Mn1 O7 S1 Se1 (P-3) | r2SCAN+rVV10 | D_calc 3.77 g/cm³ | formation energy ΔEcp relative to the most competing phases 47 meV atom⁻¹ | atomisation energy per atom 4.26 eV per atom
As2 Cd2 Sr1 (P-3m1) | r2SCAN+rVV10 | D_calc 6.04 g/cm³ | formation energy ΔEcp relative to the most competing phases -92 meV atom⁻¹ | atomisation energy per atom 2.92 eV per atom
O2 Pd1 (P-3m1) | r2SCAN | D_calc 6.49 g/cm³ | formation energy ΔEcp relative to the most competing phases 17 meV atom⁻¹ | atomisation energy per atom 3.69 eV per atom; vs experiment: O2 Pd1 (rutile, P42/mnm): density 7.44 g/cm³ (powder, pycnometric)
amorphous Si0.47La0.36Sr0.09Ti0.08O1.73 | a learned potential | mass density ρm 4.233 g/cm³ | total atom concentration 67.827 atoms/nm³ | cation coordination number (average) 5.569
ordered CaMgSi0.5Ge0.5 (Pmc21) | r2SCAN | D_calc 2.769 g/cm³ | mean NN distance 2.856 Å | a-axis length 4.439 Å | cell length b 8.283 Å | cell length c 7.486 Å | mean Ca-site bond distance (CN = 16) 3.470 Å
amorphous Fe69Ni21Zr10 | r2SCAN (remark: a learned potential made the glass) | material density 7.78 g/cm³
In3 La1 Zn1 (I4mm) | r2SCAN | D_calc 7.31 g/cm³
amorphous zirconium lanthanum oxynitride (La/(Zr+La) = 0.21, N/(N+O) = 0.11) | r2SCAN+rVV10 (remark: a learned potential made the glass) | material density 5.67 g/cm³
amorphous Na2O–K2O–BaO–Al2O3–P2O5 (12.1 mol% Na2O, 13.5 mol% K2O, 15.9 mol% BaO, 4.3 mol% Al2O3, 54.2 mol% P2O5) | r2SCAN+rVV10 (remark: a learned potential made the glass) | material density 2.85 g/cm³
ordered Sn0.25Ge0.25Si0.5 (P-1) | r2SCAN | D_calc 4.22 g/cm³ | formation energy ΔEcp relative to the most competing phases 54 meV atom⁻¹ | atomisation energy per atom 4.06 eV per atom | D(EF) 0.12 per eV per atom
Nb1 P2 (P6/mmm) | r2SCAN | D_calc 5.808 g/cm³ | mean NN distance 2.539 Å | a-axis length 4.156 Å | cell length c 2.960 Å | mean P-site bond distance (CN = 3) 2.399 Å; vs experiment: Nb1 P2 (C2/m): density 5.392 g/cm³ (X-ray)
amorphous La0.36Ge0.09Te0.55O1.82 | r2SCAN+rVV10 (remark: a learned potential made the glass) | material density 5.531 g/cm³ | E 47.071 GPa | avg. CN of cations 5.123 | mean bond length 2.241 Å | formation energy -2.100 eV per atom
ZrIrSb (F-43m) | r2SCAN | D_calc 10.61 g/cm³ | formation energy ΔEcp relative to the most competing phases -350 meV atom⁻¹ | atomisation energy per atom 6.23 eV per atom
Au1 Sb1 Sr2 (Fm-3m) | r2SCAN+rVV10 | D_calc 6.82 g/cm³ | formation energy ΔEcp relative to the most competing phases 16 meV atom⁻¹ | atomisation energy per atom 3.68 eV per atom
Cr1 P2 Se6 (R3) | r2SCAN+rVV10 | D_calc 4.47 g/cm³ | formation energy ΔEcp relative to the most competing phases 22 meV atom⁻¹ | atomisation energy per atom 3.29 eV per atom | D(EF) 0.47 per eV per atom
Cu1 N3 Zr2 (P21/m) | r2SCAN | D_calc 6.43 g/cm³ | formation energy ΔEcp relative to the most competing phases 112 meV atom⁻¹ | atomisation energy per atom 6.23 eV per atom
amorphous Fe0.65Zr0.2Co0.09Si0.06 | r2SCAN (remark: a learned potential made the glass) | material density 7.33 g/cm³
Cu2CdSiTeS3 (Cm) | r2SCAN+rVV10 | D_calc 4.90 g/cm³ | formation energy ΔEcp relative to the most competing phases 54 meV atom⁻¹ | atomisation energy per atom 3.75 eV per atom
N2 Ta1 Ti1 (P4/mmm) | r2SCAN | D_calc 10.56 g/cm³ | formation energy ΔEcp relative to the most competing phases 154 meV atom⁻¹ | atomisation energy per atom 7.05 eV per atom | D(EF) 0.42 per eV per atom
Ca2 Ge1 O4 (Pbca) | r2SCAN | D_calc 4.41 g/cm³ | formation energy ΔEcp relative to the most competing phases 95 meV atom⁻¹ | atomisation energy per atom 5.48 eV per atom; vs experiment: Ca2 Ge1 O4 (γ, olivine type, Pnma): density 3.53 g/cm³
amorphous Ge47In13Te40 | r2SCAN+rVV10 (remark: a learned potential made the glass) | material density 5.66 g/cm³
Ba6GaN (R-3) | r2SCAN | D_calc 4.11 g/cm³
Al2 As1 Ga3 O10 (R-3) | r2SCAN | D_calc 5.14 g/cm³ | formation energy ΔEcp relative to the most competing phases 85 meV atom⁻¹ | atomisation energy per atom 5.16 eV per atom
amorphous Co87Zr13 | r2SCAN (remark: a learned potential made the glass; some cells are partly ordered) | material density 8.50 g/cm³
AsF (P31) | r2SCAN+rVV10 | D_calc 4.03 g/cm³ | formation energy ΔEcp relative to the most competing phases 244 meV atom⁻¹ | atomisation energy per atom 3.26 eV per atom
Al1 N1 Sn1 (P3m1) | r2SCAN+rVV10 | D_calc 5.60 g/cm³ | formation energy ΔEcp relative to the most competing phases 164 meV atom⁻¹ | atomisation energy per atom 4.96 eV per atom | D(EF) 0.20 per eV per atom
Ba1 Ni2 P8 (I4/mmm) | r2SCAN | D_calc 3.94 g/cm³ | formation energy ΔEcp relative to the most competing phases 197 meV atom⁻¹ | atomisation energy per atom 3.85 eV per atom | D(EF) 0.70 per eV per atom
Cd1 Se3 Zn2 (Cc) | r2SCAN | D_calc 5.40 g/cm³ | formation energy ΔEcp relative to the most competing phases 8 meV atom⁻¹ | atomisation energy per atom 2.75 eV per atom
Ba3 Bi4 Rh1 Sc1 (P212121) | r2SCAN | D_calc 7.20 g/cm³ | formation energy ΔEcp relative to the most competing phases 195 meV atom⁻¹ | atomisation energy per atom 3.55 eV per atom | D(EF) 0.40 per eV per atom
Ge3 In1 N5 (P21) | r2SCAN | D_calc 5.77 g/cm³ | formation energy ΔEcp relative to the most competing phases 130 meV atom⁻¹ | atomisation energy per atom 4.24 eV per atom
PBr5 (P4/nmm) | r2SCAN+rVV10 | D_calc 3.52 g/cm³ | formation energy ΔEcp relative to the most competing phases 16 meV atom⁻¹ | atomisation energy per atom 2.16 eV per atom; vs experiment: PBr5 (orthorhombic, Pbcm): density 3.46 g/cm³ (293 K)
amorphous Al0.33Ge0.28Si0.26La0.13O1.77 | r2SCAN+rVV10 (remark: a learned potential made the glass) | material density 3.734 g/cm³ | E 84.950 GPa | avg. CN of cations 4.668 | mean bond length 1.904 Å | formation energy -2.768 eV per atom